Simulation summary

PET-OMAD-S+D3(BJ) (machine-learned potential) predicts that Li5NbO5 (lithium niobium oxide) (space group C2/m, No. 12) has a unit cell volume of 204.6 Å³, a number of atoms in the cell of 22 and a volume per atom of 9.300 Å³.
DFT (PBE) predicts that NbMoN2 (space group P-6m2) has a cell volume of 41.78 Å³, a number of formula units Z of 1 and a volume per atom of 10.44 Å³.
r2SCAN meta-GGA gives Mg2GeTe4 (space group I-42m, No. 121) a volume of the conventional unit cell of 493.9 Å³ and a number of formula units Z of 2.
PET-OMAD-S (machine-learned potential) gives Mg3NF3 (space group Pm-3m, No. 221) a volume of the conventional unit cell of 75.03 Å³ and a number of formula units Z of 1.
r2SCAN meta-GGA gives intermetallic Sc3FeAl3Sn2 (space group P-62m, No. 189) a cell volume V (9 atoms) of 173.2 Å³.
r2SCAN meta-GGA predicts that Sc3SbS2 (space group C2/c) has a cell volume V of 485.8 Å³ and a number of atoms in the cell of 24.
r2SCAN meta-GGA predicts that NbMnAs (niobium manganese arsenide) (space group Pnma, No. 62) has a unit cell volume of 180.4 Å³ and a number of atoms in the cell of 12.
DFT (PBEsol) predicts that intermetallic Cr4Mg (space group I4/m, No. 87) has a unit cell volume (Z = 2) of 122.8 Å³.
r²SCAN+rVV10 predicts that AlGaZnO4 (aluminum gallium zinc oxide) (space group Imma, No. 74) has a conventional cell volume (Z = 4) of 274.4 Å³ and a volume per atom of 9.799 Å³.
HSE06+D3(BJ) gives W4SeS3Te4 (space group Cm, No. 8) a cell volume V of 498.3 Å³ and a number of atoms in the cell of 24.
r2SCAN meta-GGA predicts that tantalum tetratelluride (TaTe4) (space group P4/mcc, No. 124) has a cell volume V (10 atoms) of 302.7 Å³.
r2SCAN meta-GGA predicts that BeB3N4 (space group P-43m, No. 215) has a unit cell volume of 49.68 Å³ and a number of formula units Z of 1.
optB88-vdW gives Y3ScGeBiSe2 (space group Pm, No. 6) a cell volume V (8 atoms) of 204.3 Å³.
DFT (PBEsol) predicts that CoPt3Si8 (cobalt platinum silicide) (space group Pm-3m, No. 221) has a volume of the conventional unit cell of 179.7 Å³ and a number of atoms in the cell of 12.
rev-vdW-DF2 gives Ge2AsTe2 (space group R3m, No. 160) a unit cell volume (hexagonal axes) of 789.0 Å³ and a number of atoms in the cell of 30.
revTPSS gives Ni2Si (space group Pnma) a conventional cell volume (12 atoms) of 126.4 Å³.
r2SCAN meta-GGA predicts that Sc3RhO6 (scandium rhodium oxide) (space group Ia-3, No. 206) has a unit cell volume (80 atoms) of 929.6 Å³.
r2SCAN meta-GGA gives intermetallic LaNi2Pt2Ga6 (space group Amm2, No. 38) a conventional cell volume (Z = 2) of 354.2 Å³ and a volume per atom of 16.10 Å³.
rev-vdW-DF2 predicts that TlAlBr4 (space group P-1) has a volume of the unit cell (Z = 1) of 178.4 Å³.
r2SCAN meta-GGA gives Zr2NbBeB5 (zirconium niobium beryllium boride) (space group Amm2, No. 38) a cell volume V of 184.3 Å³ and a number of atoms in the cell of 18.
r2SCAN meta-GGA predicts that Mn2MoF7 (manganese molybdenum fluoride) (space group C2, No. 5) has a volume of the conventional unit cell of 532.0 Å³ and a number of formula units Z of 4.
SevenNet-0 (machine-learned potential) gives LaYFe2O6 (lanthanum yttrium iron oxide) (space group P4/mmm, No. 123) a unit cell volume of 120.7 Å³ and a number of formula units Z of 1.
r2SCAN meta-GGA predicts that Ga2Al4N3P3 (space group Cm) has a volume of the unit cell of 361.0 Å³ and a number of formula units Z of 2.
vdW-DF2 predicts that Y-124 (Ba2YCu4O8) (space group Cmmm, No. 65) has a unit-cell volume (Z = 2) of 443.1 Å³.
PW91 predicts that tantalum phosphide (TaP) (space group P-6m2, No. 187) has a unit cell volume (2 atoms) of 32.00 Å³ and a volume per atom of 16.00 Å³.
r²SCAN+rVV10 predicts that Li2BaP2 (lithium barium phosphide) (space group I4/mmm, No. 139) has a unit-cell volume (Z = 2) of 197.4 Å³ and a volume per atom of 19.74 Å³.
r2SCAN meta-GGA predicts that InGaS2 (indium gallium sulfide) (space group P-1, No. 2) has a unit-cell volume of 190.6 Å³ and a number of formula units Z of 2.
DFT (PBEsol) predicts that Ba2Ag2O2Se (space group Immm, No. 71) has a unit cell volume of 293.0 Å³ and a number of atoms in the cell of 14.
BEEF-vdW predicts that Nb2Rh (space group I4/mcm) has a unit cell volume (12 atoms) of 208.4 Å³.
PW91 gives rock-salt hafnium nitride a unit-cell volume of 93.48 Å³ and a number of formula units Z of 4.
Stillinger-Weber (force field) predicts that CdHg4SSe4 (space group I-4m2, No. 119) has a cell volume of 548.3 Å³ and a number of atoms in the cell of 20.
DFT (PBEsol) gives Nb2AuN (niobium gold nitride) (space group Cmcm, No. 63) a unit cell volume (Z = 4) of 224.3 Å³.